Calculated properties

formula  space group  case  theory  remark  result
TbIr3B2  No. 191  -  r2SCAN meta-GGA  -  bulk modulus 265 GPa
Pr2B4O8ICl  P-1  -  r2SCAN+rVV10  -  volume per atom 13.9 Å3/atom
orthorhombic CsCuO(100)/monoclinic BiVO4(010)  -  -  r2SCAN+rVV10  -  interfacial work of separation 0.559 J/m2; shortest film–substrate distance 2.95 angstrom; interface dipole (ID) -2.12 eV
CrMo2Te6  No. 12  -  r2SCAN+rVV10  -  absolute value of the spin moment μ_S at the Cr site (SOC included) 2.95 μB
MnTi(PO4)2  No. 146  -  r2SCAN+U  -  E above hull 14 meV atom⁻¹; mass density 3.25 g/cm3
Ba2Au5Al5  Amm2  -  r2SCAN meta-GGA  -  plasma energy 3.01 eV; RMS Fermi velocity 4.91 ×10⁵ m/s; product of resistivity and mean free path 28.7 ×10⁻¹⁶ Ω m²; minimum plasma energy ħω_p 2.78 eV; highest plasma frequency ω_p in any direction 3.14 eV; figure of merit ρλ along the optimal transport axis 26.2 ×10⁻¹⁶ Ω m²
Mg3PdIn3  P63/mmc  -  r2SCAN meta-GGA  -  bandwidth of hyperbolic dispersion 0.00 eV; mean ε2 over 800–2500 nm (interband only, no Drude term) 65
Rb5Br4Cl  I4/mmm  -  r2SCAN+rVV10  -  average QTAIM charge of Rb 0.84 e; average QTAIM charge of Br -0.83 e; average QTAIM charge of Cl -0.86 e
FeRh2Pt  No. 123  -  r2SCAN with spin–orbit coupling  -  BH_max limit 160 kJ/m³; spin contribution to the magnetization 0.90 T
Na2PbI4  No. 65  Mg on the Na site (Mg_Na)  r2SCAN+rVV10 with HSE06 band edges  further charges may be stable  number of unpaired electrons (q = +1) 0.00; number of unpaired electrons (q = 0) 1
CoBrF (130) surface  No. 31  -  r2SCAN+rVV10  perhaps lowered by a distortion  surface formation energy 0.13 J/m2
TiCo2Pt  No. 123  -  mBEEF  doubtful  volume per atom 12.8 Å3/atom
Ni2AuCd  No. 123  -  DFT-LDA  -  density of electronic states g(E) within roughly 0.2 eV on either side of the Fermi level 0.723 states/eV per atom; mean magnitude of the group velocity on the Fermi surface 3.526 10⁵ m/s
Y2CoPt3Ge4  No. 115  -  r2SCAN meta-GGA  -  ρλ product along the least favorable axis 22.3 ×10⁻¹⁶ Ω m²
wolframite indium tantalate  -  +4.5% shear deformation between [100] and [010]  DD-r2SCANH  -  calculated E_g (direct) 6.360 eV
Ta2Pt3S8 (100) surface  No. 55  top layer S, then Pt, S, S, Ta and S  r2SCAN meta-GGA  -  outward relaxation of surface S atoms relative to the slab center 0.01 angstrom